Simulation summary

r²SCAN predicts that Sr₆Zn₂N (P2₁/c) has a quadrupole coupling size (N) of 0.280 MHz and a highest NQR line (N) of 0.227 MHz.

r2SCAN+U gives Bi₁₂FeO₂₀ (I222) an isochoric specific heat at 298 K of 0.241 J/(g K).

optB88-vdW predicts that Mn₂Fe₅Al (I4/mmm) (remark: doubtful: it includes the strain energy of another functional's geometry) has a formation energy of -0.05 eV per atom.

r2SCAN+U gives hexagonal FeInO₃ an energy above hull of 11 meV/atom and a density of 6.14 g/cm³.